formula	symmetry	functional	result
orthorhombic YAlGe	Cmcm	GGA-PBEsol	phonon-limited resistivity at 300 K along the best direction 14.83 μΩ cm; ratio of the highest to the lowest resistivity by direction 1.86; phonon-limited resistivity at 77 K by Ziman's formula 2.57 μΩ cm; rise of the phonon-limited resistivity with temperature at 300 K 0.37 % per K; Drude lifetime of the electrons at 300 K 15.9 fs; plasma energy in PBEsol 4.05 eV
tetragonal K₂Au	I4/mmm	r²SCAN	phonon-limited resistivity at 300 K along the best direction 36.21 μΩ cm; ratio of the highest to the lowest resistivity by direction 2.37; phonon-limited resistivity at 77 K by Ziman's formula in r2SCAN 10.98 μΩ cm; rise of the phonon-limited resistivity with temperature at 300 K in r2SCAN 0.34 % per K; Drude lifetime of the electrons at 300 K in r2SCAN 13.3 fs; plasma energy in r2SCAN 2.86 eV